DFT results

r2SCAN meta-GGA predicts that Ca1 Co1 Fe1 Si2 (space group #119) has a nearest neighbours (Co–Si) of 2.27 Å, a nearest neighbours (Fe–Si) of 2.27 Å and a nearest neighbours (Ca–Si) of 3.07 Å. r2SCAN meta-GGA predicts that C4 Ti6 Zn1 (space group #63) has a nearest neighbours (Ti–C) of 2.07 Å and a nearest neighbours (Ti–Zn) of 2.56 Å. r2SCAN meta-GGA gives KAg4F7 (space group Cm) a nearest neighbours (Ag–F) of 2.09 Å and a nearest neighbours (K–F) of 2.64 Å. r2SCAN meta-GGA gives Cm3PS2 (space group #71) a nearest neighbours (Cm–P) of 2.81 Å and a nearest neighbours (Cm–S) of 2.84 Å. r²SCAN+rVV10 predicts that F1 Hg1 K1 (space group #129) has a nearest neighbours (K–F) of 2.59 Å and a nearest neighbours (Hg–F) of 2.93 Å. r2SCAN meta-GGA predicts that Bi1 O8 Pb2 Sb1 (space group #65) has a nearest neighbours (Sb–O) of 1.99 Å, a nearest neighbours (Pb–O) of 2.18 Å and a nearest neighbours (Bi–O) of 2.24 Å. r2SCAN meta-GGA gives La3 Ni2 Pt1 Rh6 (space group #166) a nearest neighbours (Ni–Rh) of 2.51 Å, a nearest neighbours (Rh–Pt) of 2.75 Å, a nearest neighbours (La–Ni) of 3.08 Å and a nearest neighbours (La–Rh) of 3.08 Å. r2SCAN meta-GGA gives Ga1 Sm1 Zn1 (space group #194) a nearest neighbours (Zn–Ga) of 2.54 Å and a nearest neighbours (Sm–Zn) of 3.16 Å. r2SCAN meta-GGA predicts that Pd1 Sc3 Te2 Zr3 (space group #189) has a nearest neighbours (Sc–Pd) of 2.67 Å and a nearest neighbours (Zr–Te) of 3.00 Å. r2SCAN meta-GGA gives Pb1 Pd2 Sm2 (space group #127) a nearest neighbours (Pd–Pd) of 2.76 Å, a nearest neighbours (Sm–Pd) of 2.92 Å and a nearest neighbours (Pd–Pb) of 3.12 Å. r2SCAN meta-GGA predicts that Fe1 N4 Nb2 Sr1 (space group #63) has a nearest neighbours (Fe–N) of 1.89 Å, a nearest neighbours (Nb–N) of 2.01 Å and a nearest neighbours (Sr–N) of 2.49 Å. r²SCAN+rVV10 gives P2 Sc1 Sr2 (space group #72) a nearest neighbours (Sc–P) of 2.62 Å and a nearest neighbours (Sr–P) of 3.02 Å. r²SCAN+rVV10 predicts that Th6PSe3S2 (space group C2/m) has a nearest neighbours (Th–P) of 2.84 Å, a nearest neighbours (Th–S) of 2.85 Å and a nearest neighbours (Th–Se) of 2.99 Å. r²SCAN+U+rVV10 predicts that Ag2 Br6 Cr1 Na1 (space group #146) has a nearest neighbours (Cr–Br) of 2.52 Å, a nearest neighbours (Ag–Br) of 2.74 Å and a nearest neighbours (Na–Br) of 2.85 Å. r2SCAN meta-GGA predicts that Mn1 Pd3 Ti4 (space group #123) has a nearest neighbours (Ti–Mn) of 2.53 Å and a nearest neighbours (Ti–Pd) of 2.73 Å. r²SCAN+rVV10 gives Bi1 La4 Sb3 (space group #139) a nearest neighbours (La–Sb) of 3.25 Å and a nearest neighbours (La–Bi) of 3.28 Å.